DFT results

With r2SCAN, we obtain for SrTi(AsO4)2 (space group C2/m, no. 12) a bulk modulus of 64 GPa.
With r2SCAN, we obtain for Ta6Mn5Co (space group Immm, no. 71) a bulk modulus of 248 GPa.
With r2SCAN, we obtain for Co3Ni (space group Pm-3m) a bulk modulus of 213 GPa.
Calculations on Sc5Rh4Ga (space group P4/mmm, no. 123) with r2SCAN yield a bulk modulus of 132 GPa.
With SevenNet-0 (machine-learned potential), we obtain for TiWPtAl3 (space group Amm2) a bulk modulus of 154 GPa.
Calculations on CrRu2Ni9 (space group P4/mmm, no. 123) with SevenNet-l3i5 (machine-learned potential) yield a bulk modulus of 234 GPa.
With r2SCAN, we obtain for Hf2Ti3C4 (space group C2/m, no. 12) a bulk modulus of 203 GPa.
With r2SCAN, we obtain for ZnSnF6 (space group P-31c, no. 163) a bulk modulus of 39 GPa.
With r2SCAN, we obtain for Ca3Au4Ga7 (space group C2/m, no. 12) a bulk modulus of 77 GPa.
Calculations on Pd3Pt2Zn3 (space group Immm) with r2SCAN yield a bulk modulus of 179 GPa.
Calculations on AgPtCu (space group P4/nmm) with HSE06 yield a bulk modulus of 146 GPa.
Calculations on Y3S4 (space group C2/m, no. 12) with r²SCAN+rVV10 yield a bulk modulus of 78 GPa.